1. triclinic AuSe6Cl2 (P-1, triclinic): HSE06 calculated E_gap 1.04 eV
2. orthorhombic SnCs2F4 (Cmcm, orthorhombic): r²SCAN with spin–orbit coupling VB spin splitting 0.00 meV, spin-splitting parameter α of the valence band 0.00 eV Å, spin splitting of the conduction band 0.00 meV, SOC-induced spin-splitting parameter α (conduction band) 0.00 eV Å
3. orthorhombic PuNp2F11 (Ibam, orthorhombic): r²SCAN+U spontaneous magnetization 0.52 T
4. orthorhombic Ga2BaO4 (Ama2, orthorhombic), p-type transport: HSE06 with spin–orbit coupling thermopower S with 1e+18 carriers/cm³ at 600 K 790 uV/K, thermopower S with 1e+19 carriers/cm³ at 600 K 592 uV/K, thermopower S with 1e+20 carriers/cm³ at 600 K 395 uV/K, thermopower S with 1e+21 carriers/cm³ at 600 K 204 uV/K